Computed values

According to DFT (PBEsol), HfVWC2 (space group R3m) has a ΔHf of -0.5 eV/atom. According to PBE+D3(BJ), a 2D sheet of indium sulfide InS (space group P63/mmc) (3 ML) has a cleavage energy of 0.3 J m-2. At the DFT (r2SCAN) level, rutile PbO2 (external pressure of 3 GPa) shows a volumetric strain of -2.086 %. According to DFT (PBEsol), the barium vanadium hydride BaV2H2 (space group P-3m1) has a mass per unit volume of 5.110 g/cc, a lattice parameter along the a axis of 4.022 angstrom and a unit cell dimension c of 5.595 angstrom. According to isotropic Eliashberg theory in r2SCAN, CdSn3P8 (space group R-3) has a r2SCAN superconducting transition temperature from isotropic Eliashberg theory of 0.0 K. At the DFT (PBEsol) level, fluorite-type LaH2 (space group Fm-3m) (+3% biaxial strain in the (001) plane) (remark: without LO-TO splitting) shows a highest-frequency Γ mode without LO–TO splitting of 938 cm^-1. At the DFT (PBEsol) level, the Au-In-Sn compound AuIn2Sn (space group P-6m2) shows a ρ0λ along c of 8.898 10⁻¹⁶ Ω m². At the DFT (PBEsol) level, ordered Zr0.5Hf0.5N (space group P-6m2) shows a lowest optical phonon frequency at Γ (imaginary shown as negative) of 155.5 cm^-1, a ρph(300 K) in the ab plane of 27.54 μΩ cm, an electron-phonon coupling parameter of 0.344 and an electron mean free path at 300 K of 9.685 nm.